## Al2InSb4Sc [I-4, No. 82]
vdW-DF2 results
unit cell volume (Z = 2): 569.5 Å³

## Mg2SnGeAs4 [I-4]
DFT-PBEsol results
unit cell volume: 416.7 Å³
number of formula units Z: 2

## C2TaZr [R-3m, No. 166]
MACE-MPA-0 (machine-learned potential) results
unit cell volume (hexagonal axes, Z = 3): 144.2 Å³
volume per atom: 12.01 Å³

## BiS2 [C2/m, No. 12]
r2SCAN+D3(BJ) results
unit cell volume: 320.0 Å³
number of formula units Z: 4
volume per atom: 26.66 Å³

## BaMnP2Se8 [P-3, No. 147]
SevenNet-l3i5 (machine-learned potential) results
unit cell volume: 319.8 Å³
number of atoms in the cell: 12

## AgBaP [P6_3/mmc, No. 194]
TM results
unit cell volume: 152.0 Å³
number of atoms in the cell: 6

## TmNiGe [Pnma]
DFT-r2SCAN results
unit cell volume: 202.3 Å³
number of atoms in the cell: 12

## rock-salt BrNa
DFT-PBEsol results
unit cell volume: 207.0 Å³
number of atoms in the cell: 8

## MoPt3 [P4/mmm, No. 123]
DFT-r2SCAN results
unit cell volume (Z = 1): 60.83 Å³
volume per atom: 15.21 Å³

## O2TiZr [P321, No. 150]
DFT-PBE results
unit cell volume: 142.2 Å³
number of formula units Z: 3

## CHf4N3 [C2/m, No. 12]
DFT-PBE results
unit cell volume (Z = 2): 190.2 Å³
volume per atom: 11.89 Å³

## B6Lu2Ni3 [Cmmm, No. 65]
DFT-PBE results
unit cell volume (Z = 2): 224.6 Å³